Simulation summary

PBEsol predicts that MgZn2WN4 (I-42m) has a volume of the conventional unit cell of 197.0 Å³, a number of formula units Z of 2 and a volume per atom of 12.32 Å³.

SevenNet-0+D3(BJ) (machine-learned potential) predicts that Sc2GaAl2N5 (R3m) has a unit cell volume (hexagonal axes) of 288.2 Å³ and a number of formula units Z of 3.

r2SCAN gives CsCl-type GdZn a conventional cell volume (Z = 1) of 46.02 Å³ and a volume per atom of 23.01 Å³.

PBE gives AcPt2Pb2 (I4/mmm) a conventional cell volume (Z = 2) of 260.4 Å³.

PET-MAD-S 1.6 (machine-learned potential) gives BaW6O18 (P6mm) a unit cell volume (Z = 1) of 358.8 Å³ and a volume per atom of 14.35 Å³.

r2SCAN gives Sc3Zr2Pt3 (P63/mcm) a cell volume (16 atoms) of 315.5 Å³.

r2SCAN predicts that TiMoB2O8 (I-4m2) has a unit cell volume (Z = 2) of 202.3 Å³.

r2SCAN gives RuWO5 (Amm2) a cell volume of 181.0 Å³ and a number of atoms in the cell of 14.

r2SCAN gives Ca3AlTi2Si3O14F (P-1) a unit cell volume (48 atoms) of 540.5 Å³.

r2SCAN+D3(BJ) predicts that BeZnS2 (P3m1) has a volume of the conventional unit cell of 66.94 Å³ and a number of formula units Z of 1.

HSE06 gives La3Mn2N3P2 (I4/mmm) a cell volume V of 311.9 Å³ and a number of formula units Z of 2.

PET-MAD-S 1.6 (machine-learned potential) predicts that BaY3Ru (Pmma) has a conventional cell volume of 345.0 Å³, a number of formula units Z of 2 and a volume per atom of 34.50 Å³.

SevenNet-l3i5 (machine-learned potential) gives Mg3Lu2ScN3O3 (C2/m) a volume of the unit cell (Z = 2) of 277.8 Å³.

r2SCAN predicts that ordered Cs0.75Rb0.25Sn (Cc) has a volume of the unit cell of 1543 Å³ and a number of atoms in the cell of 32.

r2SCAN predicts that Ti2W7 (P-3m1) has a conventional cell volume (Z = 1) of 142.8 Å³.

PBE predicts that SiC (P3m1) has a volume of the unit cell (Z = 5) of 105.5 Å³ and a volume per atom of 10.55 Å³.

PBE gives Pt2GeSi (Pmc21) a conventional cell volume of 128.8 Å³ and a number of formula units Z of 2.

r2SCAN0 gives Ba2Hf7O16 (R-3) a cell volume (hexagonal axes) of 959.2 Å³ and a number of atoms in the cell of 75.

r2SCAN+U+rVV10 predicts that TlMgTiCl6 (Cc) has a unit-cell volume of 985.0 Å³ and a number of atoms in the cell of 36.

rev-vdW-DF2 gives BaRh (P6_3/mmc) a cell volume V (Z = 4) of 272.2 Å³.

HSE06 predicts that Fe3GaN (Cmcm) (remark: doubtful) has a cell volume V of 245.3 Å³ and a number of atoms in the cell of 20.

WC gives Nb (Fm-3m) a conventional cell volume of 72.60 Å³ and a number of atoms in the cell of 4.

PBEsol gives Zn2CdS2Se (Cmc2_1) a unit-cell volume (24 atoms) of 525.8 Å³.

r2SCAN predicts that TlCuF6 (P-1) has a conventional cell volume (8 atoms) of 101.7 Å³ and a volume per atom of 12.71 Å³.

PET-OMat-S (machine-learned potential) predicts that PbFCl (F-43m) has a unit cell volume (12 atoms) of 288.8 Å³.

r2SCAN+rVV10 predicts that Ag2InBS4 (I-4) has a unit-cell volume (Z = 2) of 319.0 Å³.

PBE predicts that NaCoAs (P4/nmm) has a unit-cell volume of 106.9 Å³ and a number of formula units Z of 2.

r2SCAN predicts that Ta3Nb6H5O7 (P4/mmm) has a volume of the conventional unit cell (21 atoms) of 225.8 Å³.

r2SCAN predicts that NbAg (P4/nmm) has a unit cell volume (4 atoms) of 71.68 Å³ and a volume per atom of 17.92 Å³.

r2SCAN predicts that AgS2 (Pa-3) has a unit cell volume of 238.0 Å³ and a number of formula units Z of 4.

PET-MAD-S 1.6 (machine-learned potential) gives Ga7Bi3As2Sb2 (R3m) a volume of the unit cell (hexagonal axes, Z = 3) of 1196 Å³.

PET-MAD-S 1.6+D3(BJ) (machine-learned potential) gives Rh2O3 (R-3c) a unit-cell volume (hexagonal axes) of 316.1 Å³ and a number of atoms in the cell of 30.